InCu2K3F9 (C2/m, #12) by DFT (r2SCAN) -> distance to the convex hull 52 meV/atom, cohesive energy of the solid 3.90 eV per atom, density of states at the Fermi level 0.09 per eV per atom, bare Sommerfeld coefficient 3.3 mJ/(mol K²), theoretical density 4.05 g/cm3